Simulation summary

Compound & Symmetry & System & Method & Remark & Result \\
\hline
LaGaSb₂ & P6/mmm, no. 191 & - & r2SCAN+rVV10 & - & mean net atomic charge of La from Bader analysis 1.51 e; mean net atomic charge of Ga from Bader analysis -0.01 e; mean net atomic charge of Sb from Bader analysis -0.75 e \\
InS & R3m, no. 160 & - & HSE06+SOC & - & S (undoped, 900 K) -394 uV/K \\
Ca₂InIrO₆ & P2₁/c, no. 14 & - & DFT-r2SCAN & - & net magnetization 0.00 Bohr magnetons per atom \\
Sr₃La₂Sb₄ & P6₃/mmc, no. 194 & - & DFT-r2SCAN & - & crystal density 4.82 g/cm^3; energy above the convex hull of competing phases 202 meV/atom; crystal binding energy relative to isolated atoms 3.80 eV/atom \\
BaTiPt & P4/nmm, no. 129 & - & DFT-r2SCAN & - & net magnetization 0.00 Bohr magnetons per atom \\
AgHg2BSe4 & I-4 & - & LC-ωPBE & - & theoretical minimum direct band gap 5.043 eV \\
LiOsCl₆ & C2/m, no. 12 & 189Os Mössbauer spectrum & r2SCAN+rVV10 & - & Os IS (vs. 189Ir source) 0.19 mm/s \\
PbSnNb₂S₄ & P3̄m1, no. 164 & - & r2SCAN+rVV10 & - & net magnetization 0.00 Bohr magnetons per atom \\
Sc₃AlN₄ & Amm2, no. 38 & - & DFT-HSE06 & - & cell volume per atom 13.8 Å³/atom \\
KAlS₂ & C2, no. 5 & - & mBEEF & doubtful & reciprocal of the direction-averaged inverse hole effective mass 2.714 m0 \\
KBaCrO₄ & Pnma, no. 62 & - & r2SCAN+U & - & effective density of states for holes at T = 300 K 9e+19 cm⁻³; VB1–VB2 splitting in the spin channel of the VBM 0.00 eV; magnitude of the VBM offset between spin channels 2.52 eV \\
Ca₂RhAu₃Ga₄ & P4̄m2, no. 115 & neutral Rh-on-Au antisite (4-fold site), 30 atoms/cell & DFT-r2SCAN & - & electronic density of states near the Fermi level (within about 0.4 eV) 0.364 states/eV per atom \\
Mg₂AsN₃ & Cmc2₁, no. 36 & - & DFT-r2SCAN & - & theoretical Eg 3.26 eV \\
Sc₂SbS & Pnma, no. 62 & (001) surface plane, film 19.6 angstroms in thickness & DFT-r2SCAN & - & work function φ 2.43 eV \\
FrGeF₅ & Imma, no. 74 & - & DFT-r2SCAN & - & valence-band separation Ev1 − Ev2 0.00 eV \\
trigonal Te & - & Li interstitial & r2SCAN+rVV10 with HSE06 band edges & - & trap level Et − Ev (0/+) 0.60 eV; trap depth Ec − Et (0/+) 0.00 eV \\